First-principles data

compound & symmetry & functional & remark & result \\
\hline
orthorhombic Ni$_{3}$(AsO$_{4}$)$_{2}$ & - & Boltzmann equation in r2SCAN+U & without scattering by spins & ratio of the best direction's lattice thermal conductivity to the worst's at 300 K by the Boltzmann equation in r2SCAN+U 1.28; lattice thermal conductivity in its worst direction at 300 K by the Boltzmann equation in r2SCAN+U 12.98 W/(m K); mean lattice thermal conductivity at 300 K by the Boltzmann equation in r2SCAN+U 14.82 W/(m K); mean lattice thermal conductivity in r2SCAN+U at 300 K in grains of 50 nm 6.2 W/(m K) \\
HgFe$_{2}$O$_{4}$ & Fd$\bar{3}$m & Boltzmann equation in r2SCAN+U & without scattering by spins & ratio of the best direction's lattice thermal conductivity to the worst's at 300 K by the Boltzmann equation in r2SCAN+U 1.00; lattice thermal conductivity in its worst direction at 300 K by the Boltzmann equation in r2SCAN+U 3.87 W/(m K); mean lattice thermal conductivity in r2SCAN+U at 300 K 3.87 W/(m K) \\
Mn2YO5 & Pbam, No. 55 & Boltzmann equation in r2SCAN+U & without scattering by spins & ratio of the best direction's lattice thermal conductivity to the worst's at 300 K by the Boltzmann equation in r2SCAN+U 1.71; lattice thermal conductivity in its worst direction at 300 K by the Boltzmann equation in r2SCAN+U 8.01 W/(m K); mean lattice thermal conductivity in r2SCAN+U at 300 K 10.92 W/(m K) \\
CaVO$_{2}$ & R$\bar{3}$m & Boltzmann equation in r2SCAN+U & without scattering by spins & ratio of the best direction's lattice thermal conductivity to the worst's at 300 K by the Boltzmann equation in r2SCAN+U 1.23; lattice thermal conductivity in its worst direction at 300 K by the Boltzmann equation in r2SCAN+U 26.99 W/(m K); mean lattice thermal conductivity in r2SCAN+U at 300 K 31.05 W/(m K) \\